DFT results

Crystal & Symmetry & Case & Theory & Remark & Result & experimental value \\
\hline
Sr$_{2}$CmRuO$_{6}$ & P2$_{1}$/c & - & HSE06 & - & theoretical band gap 1.63 eV & - \\
β-Nb$_{2}$C & - & substitutional chromium impurity at the niobium site, on 1 of 18 sublattice sites & PBEsol & - & energy of substitution 1.09 eV & - \\
1:2 ordered perovskite Ba$_{3}$MgNb$_{2}$O$_{9}$ & - & - & r2SCAN & - & ε(0) 39.1 & static permittivity = 31 (ceramic, at microwave frequency) \\
Bi$_{2}$Mo$_{3}$O$_{12}$ & P2$_{1}$/c & substitutional palladium impurity at the bismuth site & the study of a defect (r2SCAN, against HSE06's band edges) & - & defect formation energy (DFE) with E$_{F}$ at the center of the band gap, under defect-favoring growth conditions 1.78 eV & - \\
Co$_{2}$(AsO$_{4}$)Cl & P2$_{1}$/m & 300 K & r2SCAN+U & - & frequency ω at which the normalized cumulative κ$_{L}$ reaches 50% 55 cm⁻¹; frequency ω at which the normalized cumulative κ$_{L}$ reaches 90% 150 cm⁻¹ & - \\
CsScMo$_{2}$O$_{8}$ & P-3m1 & - & r2SCAN & - & effective mass of electrons 1.40 mₑ & - \\
(11-23)-oriented Nb$_{2}$V$_{3}$Ge surface & R-3m & - & PBEsol & - & γ$_{surf}$ 2.51 J/m^2 & - \\
BaSrS$_{2}$ & P4/nmm & - & r2SCAN+rVV10 shifted to the HSE06 gap & - & long-wavelength index of refraction 2.09; high-frequency relative permittivity 4.37; n at 589 nm 2.18; long-wavelength refractive-index anisotropy 0.001; birefringence value (Δn) at λ = 589 nm 0.001; V-number 16 & - \\
MgNiAl5 & P4/mmm & - & r2SCAN & - & Re(ε) at 633 nm -18; dielectric loss factor ε″ at 633 nm wavelength 35 & - \\
Ca$_{3}$Al$_{2}$Hf$_{2}$SiO$_{12}$ & I4$_{1}$/acd & - & an estimate of Ce³⁺'s light (r2SCAN+U ΔSCF and a learned potential's force constants) & - & estimated Stokes shift of the Ce³⁺ emission 0.27 eV; estimated spectral width of each of the two luminescence bands of trivalent cerium at 300 K 220 meV & - \\
Er$_{3}$CuSnS$_{7}$ & P6$_{3}$ & substitutional nitrogen impurity at the sulfur site, 2b site at fractional coordinates 1/3, 2/3, 0.82, optimal growth conditions for forming this defect & r2SCAN with HSE06 band edges & further charges may be stable & energy of formation for net charge 0 with the electron chemical potential at the VBM 2.72 eV; energy of formation for net charge -1 with the electron chemical potential at the VBM 3.54 eV & - \\
tetragonal WO3 & P4/ncc & - & r2SCAN & - & formation energy from the elements -2.31 eV per atom & WO3 (α): formation enthalpy = -842.9 kJ/mol (298 K) \\
TiIrO$_{4}$ & Cmmm & - & r2SCAN & - & imaginary dielectric function ε$_{2}$ (interband only) at 3 eV 6.1; imaginary dielectric function ε$_{2}$ (interband only) at 5 eV 6.1 & - \\
SnGeO4 & I-4m2 & - & HSE06 & - & theoretical band gap 3.30 eV & - \\
TaCoPtAl5 & Pmm2 & - & r2SCAN & - & atomic volume 14.4 Å³ per atom & - \\
Ti$_{5}$Mo$_{6}$Cu & Immm & - & r2SCAN & - & formation energy from the elements 0.07 eV per atom & - \\
boyleite (ZnSO$_{4}$·4H$_{2}$O) & - & - & r2SCAN+rVV10 & - & effective mass of electrons 0.49 mₑ & - \\
monoclinic Br7 Cs3 Th1 & Cm & - & r2SCAN+rVV10 & - & average Bader charge of Cs 0.85 e; average Bader charge of Th 2.48 e; average Bader charge of Br -0.72 e & - \\
Co7Al & Fm-3m & - & r2SCAN & - & shear elastic modulus 68 GPa & - \\
Ag$_{3}$VS$_{4}$ & Pmn2$_{1}$ & - & r2SCAN with spin–orbit coupling & The undoped crystal's own electrons and holes change the coefficient by 10 μV/K or more up to 10¹⁸ per cm³ at 600 K and up to 10¹⁹ at 900 K, and the second set's often at heavier doping and lower temperature too. Those values hang on the gap, and on giving electrons and holes the same relaxation time. r2SCAN usually makes a gap too narrow. HSE06 gives these bands a gap of 1.38 eV & carrier concentration n = p in the undoped material at 600 K 1.2e+17 per cm³; carrier concentration n = p in the undoped material at 900 K 3.5e+18 per cm³ & - \\
F-terminated diamond(110)/V$_{2}$C interface & - & - & r2SCAN with HSE06 band edges & this method failed its lab check & Φ$_{Bn}$ 3.17 eV; Φ$_{Bp}$ 2.13 eV & - \\
CrFe$_{11}$Si$_{4}$ & R-3m & - & r2SCAN & - & bulk modulus B 187 GPa & - \\
FeWN2 & P63/mmc & - & r2SCAN & - & shortest W–N distance 2.11 Å; shortest Fe–N distance 2.20 Å & - \\
(001)-oriented EuPdGa$_{3}$ surface & Cmcm & terminated by half a layer of Ga over EuPdGa & r2SCAN & - & mean in-plane tensile surface stress 0.5 N/m & - \\
TlTbP$_{2}$Se$_{6}$ & P2$_{1}$ & - & r2SCAN+rVV10 & - & m$_{h}$* (∥ a) 0.62 mₑ; effective hole mass parallel to b 1.4 mₑ; hole effective mass along c 2.6 mₑ & - \\
Fe$_{2}$PdAg & Pmma & - & r2SCAN & - & formation energy from the elements -0.07 eV per atom & - \\
GaAl$_{2}$N$_{3}$ & Imm2 & - & vdW-DF3-opt2 & - & atomic volume 10.9 Å³ per atom & - \\
PbCuTe2O7 & Pbcm & - & r2SCAN+U & - & main component V$_{zz}$ of the EFG tensor at Pb -11.5 ×10²¹ V/m²; EFG asymmetry parameter η at the Pb site 0.01; main component V$_{zz}$ of the EFG tensor at Cu -13.8 ×10²¹ V/m²; EFG asymmetry parameter η at the Cu site 0.07; magnitude of C$_{Q}$(Cu) 73.5 MHz; highest pure quadrupole resonance frequency of copper 36.8 MHz & - \\
MgGaF$_{5}$ & Immm & - & r2SCAN & - & hull distance 73 meV per atom; cohesive energy (E$_{coh}$) 4.51 eV per atom; density 3.66 g/cm³ & - \\
MnN & F-43m & gap: HSE06, wavelength: 193, period: 100, width: 30, height: 150 & Meep, on r2SCAN & - & WGP extinction ratio at 193 nm 23.2 dB; optical transmission through the wire-grid polarizer (WGP) at 193 nm 28 % & - \\
TaMoSe$_{4}$ & P-6m2 & - & r2SCAN+rVV10 & - & magnitude of C$_{Q}$(Mo) 4.30 MHz; highest pure quadrupole resonance frequency of molybdenum 1.29 MHz & - \\
CrSbSe & P2$_{1}$3 & - & r2SCAN & - & bulk modulus B 75 GPa & - \\